Calculated properties

triclinic C11H12N2O4S in P-1; r2SCAN+rVV10; formation energy -0.25 eV per atom
half-Heusler TiIrAs in F-43m, +1% biaxial strain in the (001) plane; r2SCAN; energy relative to the unstrained cell 2.257 meV/atom; mean in-plane stress, positive in tension 2.256 GPa
Ag4Sn3Te8 in R-3m, 119Sn Mössbauer spectrum; r2SCAN+rVV10; isomer shift against CaSnO3 or SnO2 (Sn) 2.06 mm/s; quadrupole splitting (Sn) -0.24 mm/s; field gradient Vzz (Sn) 2.77 ×10²¹ V/m²; field gradient's asymmetry (Sn) 0.46
trigonal barium cerium hafnium oxide Ba3CeHf2O9 in P-3m1; r2SCAN; nearest neighbours (Hf–O) 2.07 Å; nearest neighbours (Ce–O) 2.23 Å; nearest neighbours (Ba–O) 3.00 Å
rhombohedral perovskite lanthanum aluminum oxide, complex formed by a substitutional Si impurity at the Al site and a substitutional N impurity at the O site; PBE0; binding energy (positive if they attract) (N_O(+3) + Si_Al(+1) → N_O–Si_Al(+4)) 0.07 eV; binding energy (positive if they attract) (N_O(0) + Si_Al(+1) → N_O–Si_Al(+1)) 0.26 eV; binding energy (positive if they attract) (N_O(-1) + Si_Al(+1) → N_O–Si_Al(0)) 0.49 eV
hexagonal NSbSr3 in P6_3/mmc; r2SCAN+rVV10; vibrational free energy (50 K) 30 meV/atom; vibrational free energy (100 K) 24 meV/atom; vibrational free energy (200 K) 1 meV/atom; vibrational free energy (298 K) -33 meV/atom; vibrational free energy (600 K) -180 meV/atom; vibrational free energy (1000 K) -434 meV/atom
ZnFe5O8 in I-4m2; r2SCAN+U; gap slope with pressure -20.5 meV/GPa; calculated gap slope with log volume 3.71 eV; calculated least direct gap slope with log volume 2.33 eV; log moment slope with log volume 0.08; hydrostatic bulk modulus 181 GPa
orthorhombic TlCu2Bi intermetallic in Pmmn; HSE06; lowest optical phonon at the zone centre (negative if imaginary) 33.42 cm⁻¹
monoclinic cesium manganese titanium bromide CsMnTiBr6 in C2; r2SCAN+U+rVV10; magnetic moment 0.67 μB per atom
triclinic GaO3PSe in P1; r2SCAN; mean Bader charge (Ga) 1.78 e; mean Bader charge (P) 3.16 e; mean Bader charge (O) -1.49 e; mean Bader charge (Se) -0.47 e
monoclinic Eu(SCN)2 (europium(II) thiocyanate) in C2/c; r2SCAN+U; Curie temperature 3.1 K; mean field temperature 4.4 K; Curie Weiss temperature 4.4 K; spin wave stiffness 1.3 meV Å²; exchange stiffness 0.03 pJ/m
Mg3AsN in Imma; r2SCANh; calculated band gap with spin-orbit coupling 2.46 eV; density 3.63 g/cm³; energy above competing phases -38 meV/atom
β1-Cu3Al in Fm-3m, +2% biaxial strain in the (111) plane; HSE06; density of states within about 0.2 eV of the Fermi level 0.223 states/eV per atom; mean Fermi velocity 14.29 10⁵ m/s; energy relative to the unstrained cell 7.367 meV/atom; mean in-plane stress, positive in tension 4.980 GPa
tetragonal BaFeLaNbO6 in I-4; r2SCAN+U; distance to the next valence band of its spin 1.16 eV
monoclinic Cl10H30Ir2N10Pt in C2/m; r2SCAN+rVV10; distance to the next valence band 0.00 eV
MgZn6S6Se in R3m, at 0.5 GPa; r2SCAN; hole mass (harmonic mean over directions) 0.470 m_e
tetragonal lanthanum cobalt platinum germanide La2CoPt3Ge4 in P-4m2; r2SCAN; volume 19.1 Å³ per atom
SrCa3Cu2O6 in Cm; r2SCAN; mean on site force constant (Sr) 160 N/m; mean on site force constant (Ca) 122 N/m; mean on site force constant (Cu) 254 N/m; mean on site force constant (O) 145 N/m
trigonal MgSSeZn in P3m1; r2SCAN; shear modulus 23 GPa; Young's modulus 62 GPa
orthorhombic yttrium iron silicide Y2Fe5Si4 in Fmmm; r2SCAN; plasma frequency 1.79 eV; rms Fermi velocity 2.25 ×10⁵ m/s; resistivity times mean free path 37.1 ×10⁻¹⁶ Ω m²; lowest plasma frequency 1.37 eV; highest plasma frequency 2.02 eV; resistivity times mean free path along best axis 31.1 ×10⁻¹⁶ Ω m²
tetragonal CaScIn2 intermetallic in P4/mmm; r2SCAN; unscreened plasma energy of free electrons 4.48 eV; least unscreened plasma energy over polarisations 4.32 eV; lowest plasmon 11.86 eV; sunlight absorbed by an opaque piece 42 %; daylight through a 10 nm film 20 %; width of hyperbolic range 0.00 eV
NiPtIr12 in P-1; LDA; density of states within about 0.4 eV of the Fermi level 1.087 states/eV per atom
MgAg2Au2Ga in Pmc21; r2SCAN; unscreened plasma energy of free electrons 6.46 eV; least unscreened plasma energy over polarisations 5.85 eV; plasmonic quality −ε1/ε2 at 633 nm 1.5; sunlight absorbed by an opaque piece 20 %; daylight through a 10 nm film 29 %; width of hyperbolic range 0.00 eV
orthorhombic cerium rhodium oxide CeRh2O5 in Pnma; r2SCAN; hole mass (along a) 2.6 m_e; hole mass (along b) 8.1 m_e; hole mass (along c) 13 m_e